Computed values

Q: What does r2SCAN give for rock-salt terbium arsenide (remark: 4f moments left out)?
A: The magnetic moment per atom is 0.00 μB/atom.

Task: estimate the r2SCAN result for Ba2NiTeO6 [Fm-3m].
Answer: magnetic moment per atom 0.00 μB/atom